Calculated properties

Q: What does r²SCAN+U give for CrMn2SbO6 (R3, No. 146)?
A: The elongation of the Wulff shape is 1.

Q: What does r²SCAN give for GaCa3Ge3 (Imm2, No. 44)?
A: The elongation of the Wulff shape is 1.1, the ECS flatness is 1.159, the area-weighted mean surface energy from the Wulff construction is 0.63 J m⁻², the formation energy of a 5 nm nanoparticle is -0.537 eV atom⁻¹ and the equilibrium morphology sphericity is 0.88.

Task: estimate the r²SCAN result for Y3NiAl3Ge2 (P-62m).
Answer: elongation of the Wulff shape 1.27, ECS flatness 1, surface area fraction of the dominant form on the equilibrium crystal shape 49 %, area-weighted mean surface energy from the Wulff construction 1.244 J m⁻², formation energy of a 5 nm nanoparticle -0.619 eV atom⁻¹ and equilibrium morphology sphericity 0.95

Task: estimate the r²SCAN result for Hf3YN4 (P63/mmc, No. 194).
Answer: elongation of the Wulff shape 1.16, ECS flatness 1, surface area fraction of the dominant form on the equilibrium crystal shape 37 %, area-weighted mean surface energy from the Wulff construction 1.955 J m⁻², formation energy of a 5 nm nanoparticle -1.720 eV atom⁻¹ and equilibrium morphology sphericity 0.94